Calculated properties

trigonal NpSrNaBr6 (P-31c); r²SCAN+rVV10; hole mass parallel to the c-axis 49 m_0
triclinic Nb2Se9 (P-1); r²SCAN+rVV10; hole mass 40° off the ab-plane normal 2.1 m_0; effective hole mass along a direction 41° from the a axis 6.1 m_0; hole mass mh at 48° off the b-axis 7.4 m_0
monoclinic Nb3AgO8 (Cm); r2SCAN; mh* along b 3.4 m_0; hole mass parallel to the c-axis 5.1 m_0
Sc2Te3 (Fddd); r²SCAN+rVV10; hole mass parallel to the c-axis 0.31 m_0; mh* along b 0.33 m_0; a-axis hole mass mh,a 0.33 m_0
trigonal IrKIO6 (P312); r2SCAN; basal-plane hole effective mass 2.4 m_0; hole mass parallel to the c-axis 11 m_0
monoclinic AlRbP2S7 (C2); r²SCAN+rVV10; hole mass 8° off the bc-plane normal 2.2 m_0; mh* along b 2.9 m_0; m* of holes at 8° from the c-axis 3.4 m_0
orthorhombic Bi2PdBa3 (Pnma); r²SCAN+rVV10; mh* along b 0.19 m_0; hole mass parallel to the c-axis 2.4 m_0; a-axis hole mass mh,a 2.5 m_0
orthorhombic AlLiCs2P2 (Ibam); r²SCAN+rVV10; a-axis hole mass mh,a 1.6 m_0; hole mass parallel to the c-axis 1.9 m_0
monoclinic GaTlI4 (P21/c); r²SCAN+rVV10; mh* along b 2.4 m_0; a-axis hole mass mh,a 2.6 m_0; mh* (⊥ ab plane) 4.4 m_0
monoclinic Fe5Na3O9 (C2/c); r²SCAN+U; effective hole mass along a direction 6° from the a axis 8.9 m_0; mh* along b 11 m_0; hole mass 6° off the ab-plane normal 19 m_0
monoclinic LiKGeCl4 (P21/m); r²SCAN+rVV10; a-axis hole mass mh,a 0.89 m_0; mh* along b 4.2 m_0; mh* (⊥ ab plane) 6.6 m_0
IrBiP (P21/c); r2SCAN; effective hole mass 3° away from the [10−1] direction 0.22 m_0; mh* along b 0.46 m_0; effective hole mass 3° away from the [101] direction 1.1 m_0
rhombohedral Lu2BaK7B15O30 (R32); r2SCAN; basal-plane hole effective mass 5.3 m_0; hole mass parallel to the c-axis 4.5 m_0
rhombohedral TlLi2NaCl6 (R3); r2SCAN; basal-plane hole effective mass 4.7 m_0; hole mass parallel to the c-axis 6.0 m_0
orthorhombic Cr3Y2O12 (Fddd); r2SCAN; mh* along b 4.5 m_0; a-axis hole mass mh,a 9.7 m_0; hole mass parallel to the c-axis 17 m_0
Li3CuAt4 (I-42m); r²SCAN+rVV10; basal-plane hole effective mass 2.2 m_0; hole mass parallel to the c-axis 2.5 m_0
rhombohedral CuCsF6 (R-3m); r2SCAN; basal-plane hole effective mass 8.9 m_0; hole mass parallel to the c-axis 5.1 m_0
monoclinic Sc2ErCs3Te6 (C2/m); r²SCAN+rVV10; a-axis hole mass mh,a 0.34 m_0; mh* along b 0.34 m_0; mh* (⊥ ab plane) 3.0 m_0
trigonal CoTlAsCl6 (P312); r²SCAN+U+rVV10; basal-plane hole effective mass 2.1 m_0; hole mass parallel to the c-axis 1.2 m_0
rhombohedral Cd2KIO6 (R3); r2SCAN; basal-plane hole effective mass 14 m_0; hole mass parallel to the c-axis 16 m_0
Tl2Ag2PuTe4 (C2/m); r²SCAN+rVV10; mh* along b 0.36 m_0; m* of holes at 3° from the c-axis 2.6 m_0; hole mass 3° off the bc-plane normal 7.5 m_0
rhombohedral TlNaI2 (R-3m); r²SCAN+rVV10; basal-plane hole effective mass 1.1 m_0; hole mass parallel to the c-axis 0.37 m_0
orthorhombic BaAs2Te4 (Fdd2); r²SCAN+rVV10; hole mass parallel to the c-axis 0.59 m_0; a-axis hole mass mh,a 0.88 m_0; mh* along b 1.5 m_0
triclinic AuEu3O6 (P-1); r2SCAN; effective hole mass 10° away from the [1−10] direction 1.8 m_0; effective hole mass 15° away from the [110] direction 1.9 m_0; hole mass 8° off the ab-plane normal 9.7 m_0
monoclinic VInCdCl6 (C2); r²SCAN+U+rVV10; hole mass 5° off the ab-plane normal 0.67 m_0; effective hole mass along a direction 5° from the a axis 1.0 m_0; mh* along b 2.6 m_0
monoclinic PaTl2NaBr8 (P2/m); r²SCAN+rVV10; m* of holes at 5° from the c-axis 1.1 m_0; hole mass 5° off the bc-plane normal 4.1 m_0; mh* along b 20 m_0
trigonal Ca3As2 (P-3m1); r²SCAN+rVV10; basal-plane hole effective mass 1.9 m_0; hole mass parallel to the c-axis 0.24 m_0
monoclinic WLiKF6 (C2/c); r²SCAN+U; effective hole mass along a direction 3° from the a axis 20 m_0; mh* along b 42 m_0
BaSrRu2O8 (R-3); r2SCAN; basal-plane hole effective mass 14 m_0
tetragonal CoBa2SbO6 (I4/mmm); r²SCAN+U; basal-plane hole effective mass 1.5 m_0; hole mass parallel to the c-axis 25 m_0
monoclinic VO2 (C2/c); r²SCAN+U; effective hole mass 3° away from the [10−1] direction 3.0 m_0; mh* along b 5.8 m_0; effective hole mass 24° away from the [101] direction 8.3 m_0
monoclinic Mn2P2O7 (P21/c); r²SCAN+U; mh* along b 2.6 m_0; hole mass parallel to the c-axis 6.9 m_0